Calculations on V5Os [Cmmm] with MACE-MPA-0 (machine-learned potential) yield a unit cell volume of 163.1 Å³, a number of formula units Z of 2 and a volume per atom of 13.59 Å³.
With PBE, we obtain for rhombohedral Mn1 O3 Ti1 [R3c, #161] a cell volume V (hexagonal axes, Z = 6) of 325.8 Å³ and a volume per atom of 10.86 Å³.
With PET-OMat-S (machine-learned potential), we obtain for monoclinic B8 Cr1 Fe1 [P2/m, #10] a conventional cell volume of 72.47 Å³ and a number of atoms in the cell of 10.
Calculations on tetragonal Ba1 In4 P4 Sr3 [I4mm, #107] with PBEsol yield a unit-cell volume of 690.0 Å³ and a number of formula units Z of 2.
With r2SCAN, we obtain for orthorhombic Cd1 Gd2 Mg2 Ni2 [Cmmm, #65] a cell volume (Z = 2) of 295.7 Å³.
Calculations on trigonal C2 Mo1 V3 [P-3m1, #164] with PBEsol yield a unit cell volume (Z = 2) of 132.2 Å³.
Calculations on α-MnSO4 with HSE06+D3 (remark: D3 may have made this false) yield a unit cell volume (24 atoms) of 284.2 Å³.
Calculations on B2 CoFe with r2SCAN yield a volume of the unit cell of 22.97 Å³ and a number of formula units Z of 1.